Calculated properties

formula	symmetry	case	theory	remark	result
SbSc2Se	Pmmn, no. 59	(101) facet, SbSe termination above 2 Sc	DFT-r2SCAN	-	specific surface energy 0.86 J/m2
CoK6Se4	P63mc, no. 186	at T = 300 K	r²SCAN+rVV10	-	percentage ratio of third-order to harmonic forces under classical thermal sampling 28; four-phonon percentage of the total scattering rate of heat-carrying phonons 8; tunnelling contribution as a percentage of thermal conductivity 18
diamond cubic Si	-	As_{Si}–C_{i} complex	DFT-HSE06	-	binding energy E_b (Fermi energy at the valence band edge, positive if bound) -0.12 eV; binding energy E_b (Fermi energy at mid-gap, positive if bound) 0.21 eV; binding energy E_b (Fermi energy at the conduction band edge, positive if bound) 0.87 eV; binding energy E_b (neutral defects, positive if bound) 0.67 eV
ordered W1.5Mo1.5B2	Amm2, no. 38	-	DFT-r2SCAN	-	mean interband ε″ (800–2500 nm) 58
B2Ru5TaZr2	P4/mbm, no. 127	-	DFT-r2SCAN	-	volume-normalized absorption cross section of a small nanosphere in water (400–700 nm) 6.6 μm²/μm³; volume-normalized absorption cross section of a small nanosphere in water (700–1350 nm) 2.2 μm²/μm³
Au2ClORb5	Immm, no. 71	-	r²SCAN+rVV10	-	energy separation ΔE to the next valence band 0.59 eV
ordered Cs1.5Na0.5HgH4	P-3m1, no. 164	-	DFT-r2SCAN	-	energy separation ΔE to the next valence band 0.01 eV
amorphous Al94Mg6 oxynitride with 50% N	-	-	r²SCAN+rVV10	a learned potential made the glass; this method failed its lab check; its conductivities tend to be low	Allen–Feldman thermal conductivity κ_AF at T = 600 K 1.85 W/m-K
BaSr2BiO6	P21/c	-	DFT-r2SCAN	-	heat of formation -2.14 eV/atom
Mg2TeO5	C2/c	at 300 K	DFT-r2SCAN	-	lattice thermal conductivity (k_L) 10 W/m-K; isotopically pure κ_ph 11 W/m-K; phonon thermal conductivity for a grain size of 100 nm 6.7 W/m-K; thermal diffusivity of the lattice 3.9 mm²/s; ρc_v 2.69 MJ/(m³ K); heat-capacity-weighted mean anharmonic linewidth relative to frequency (%) 1.5
wolframite-type O4ScTa	-	-	DFT-HSE06	-	calculated E_g (direct) 5.86 eV; calculated band-gap energy (incl. SOC) 5.84 eV
VCo6Ga	P4/mmm	-	DFT-r2SCAN	-	heat of formation -0.03 eV/atom